1. Na2LaYTe4 in No. 10: r2SCAN+SOC electronic band gap at the r2SCAN+SOC level 1.39 eV
2. C15H18O3S in No. 4: r2SCAN+SOC electronic band gap at the r2SCAN+SOC level 4.02 eV
3. Tl3Al13S21 in No. 8: r2SCAN+SOC electronic band gap at the r2SCAN+SOC level 3.26 eV
4. K2AgBi in Cmcm: r2SCAN+SOC electronic band gap at the r2SCAN+SOC level 1.06 eV